When the calcium platinum germanide CaPt5Ge2 (Immm) is calculated with DFT-r2SCAN, the elastic modulus c11 is 203 GPa, the elastic modulus c12 is 123 GPa, the elastic modulus c13 is 127 GPa, the elastic modulus c22 is 337 GPa, the elastic modulus c23 is 140 GPa and the elastic modulus c33 is 225 GPa.

When amorphous Si26.1Al7.6Zr4.2O42.9N19.3 is calculated with r2SCAN+rVV10 (remark: a learned potential made the glass; this method failed its lab check; its conductivities tend to be low), the κ_AF at 100 K is 0.439 W/(m·K), the κ_AF at 150 K is 0.653 W/(m·K), the κ_AF at 200 K is 0.810 W/(m·K), the κ_AF at 250 K is 0.926 W/(m·K), the κ_AF at 400 K is 1.13 W/(m·K) and the κ_AF at 500 K is 1.21 W/(m·K).